Simulation summary

Pb$_2$PtCaO$_6$ [Cmmm] was studied in r²SCAN, where its cell volume V equals 282.1 Å³ and its number of atoms in the cell equals 20.
Within r²SCAN, Zn$_2$Cu$_3$O$_5$ [P2] is found to have a cell volume V (80 atoms) of 899.2 Å³.
Within HSE, RuWTi$_2$N$_4$ [P$\bar{6}$m2] is found to have a cell volume V of 78.12 Å³, a number of atoms in the cell of 8 and a volume per atom of 9.765 Å³.
TiCsPS$_5$ [P$\bar{1}$] was studied in r²SCAN+rVV10, where its cell volume V equals 419.7 Å³ and its number of formula units Z equals 2.